Simulation summary

TiAgGa₂ (space group P6̄m2); r²SCAN; resistivity at 300 K 35 μΩ cm
BaNiGeN (space group P4/nmm); r²SCAN; resistivity at 300 K 89 μΩ cm
KAu2Zn3 (space group P6/mmm); PBEsol; resistivity at 300 K 14 μΩ cm
hcp elemental lithium, -1.5% uniaxial strain along [0001]; PBEsol; resistivity at 300 K 10 μΩ cm [experiment: unstrained Li (Im-3m): resistivity 8.55 μΩ cm (273 K, conductivity)]
AgLi (space group I4₁/amd), on the lattice of AgAl; PBEsol; resistivity at 300 K 7 μΩ cm
rock-salt yttrium monosulphide (space group Fm3̄m), +1.6% biaxial strain in the (001) plane; PBEsol (remark: doubtful); resistivity at 300 K 24 μΩ cm
Li2NiSi (space group F-43m); r²SCAN; resistivity at 300 K 8 μΩ cm
TaRu2Al (space group P4/mmm); r²SCAN; resistivity at 300 K 10 μΩ cm
IrRhCu₂ (space group P3m1); PBEsol; resistivity at 300 K 12 μΩ cm
CaF2-type platinum dialuminide; PBEsol; resistivity at 300 K 7 μΩ cm
NiAs-type IrSn, +1.6% biaxial strain in the (0001) plane, other dimensions held; PBEsol; resistivity at 300 K 10 μΩ cm
hexagonal close-packed elemental magnesium, at 2 GPa; PBEsol; resistivity at 300 K 3 μΩ cm [experiment: Mg (P63/mmc) at ambient pressure: resistivity 4.45 μΩ cm (99% purity)]
L12 ZrPt₃ (space group Pm3̄m); r²SCAN; resistivity at 300 K 11 μΩ cm
fluorite-type PtSn₂; PBEsol; resistivity at 300 K 12 μΩ cm
Ti2AlCu (space group P4mm); PBEsol; resistivity at 300 K 58 μΩ cm
NaGaAl (space group P4/nmm); PBEsol; resistivity at 300 K 17 μΩ cm
In3N2As (space group P3m1); PBEsol; resistivity at 300 K 59 μΩ cm
AuCu3-type ScIn3 (space group Pm-3m), on the lattice of YIn3; r²SCAN; resistivity at 300 K 20 μΩ cm
Nb2InC MAX phase (space group P63/mmc); r²SCAN; resistivity at 300 K 24 μΩ cm
BaAg₂SnGe (space group I4mm); r²SCAN; resistivity at 300 K 17 μΩ cm
TaNb (space group Pm-3m), on the lattice of TaMo; r²SCAN; resistivity at 300 K 12 μΩ cm [experiment: unstrained Nb0.5Ta0.5 (alloy, Im-3m): resistivity 16.66 μΩ cm (300 K, drawn wire)]
hexagonal vanadium diboride; PBEsol; resistivity at 300 K 8 μΩ cm [experiment: resistivity 13 μΩ cm]
TaN (space group P-62m); r²SCAN; resistivity at 300 K 11 μΩ cm [experiment: resistivity 128 μΩ cm (ε)]
NiIr₃ (space group P4/mmm); PBEsol; resistivity at 300 K 8 μΩ cm